{"compound": "CTe2", "space_group": "P42/mnm", "method": "optPBE-vdW", "unit cell volume [Å³]": 234.4, "number of atoms in the cell": 6, "volume per atom [Å³]": 39.06}
{"compound": "RbClO4", "space_group": "P21/m", "method": "DFT (r2SCAN)", "unit cell volume (Z = 2) [Å³]": 201.8}
{"compound": "SrGa2", "space_group": "P6/mmm", "method": "DFT-PBEsol", "unit cell volume [Å³]": 74.98, "number of formula units Z": 1}
{"compound": "MgZrP2", "space_group": "R-3m", "method": "DFT (r2SCAN)", "unit cell volume (hexagonal axes, 12 atoms) [Å³]": 228.1}
{"compound": "YHfAl6", "space_group": "P-6m2", "method": "PET-OMat-S (machine-learned potential)", "unit cell volume (8 atoms) [Å³]": 145.9}
{"compound": "RhSi", "space_group": "P21/c", "method": "DFT-PBEsol", "unit cell volume (Z = 4) [Å³]": 103.8, "volume per atom [Å³]": 12.97}
{"compound": "Al3B4N4P3", "space_group": "R3m", "method": "rev-vdW-DF2", "unit cell volume (hexagonal axes, Z = 3) [Å³]": 454.3}
{"compound": "Rb3PSe4", "space_group": "I-43m", "method": "hybrid DFT (HSE06)", "unit cell volume [Å³]": 573.2, "number of atoms in the cell": 16}
{"compound": "BaCu", "space_group": "P63/mmc", "method": "DFT-PBEsol", "unit cell volume [Å³]": 267.9, "number of atoms in the cell": 8}
{"compound": "Li2SiF6", "space_group": "P-31m", "method": "DFT (r2SCAN)", "unit cell volume [Å³]": 81.00, "number of atoms in the cell": 9, "volume per atom [Å³]": 9.000}
{"compound": "PdCd3", "space_group": "Pm-3m", "method": "DFT-PBEsol", "unit cell volume (4 atoms) [Å³]": 72.31}
{"compound": "Mg4Pd2GaAl", "space_group": "P-62m", "method": "PET-MAD-S 1.6 (machine-learned potential)", "unit cell volume [Å³]": 428.4, "number of atoms in the cell": 24}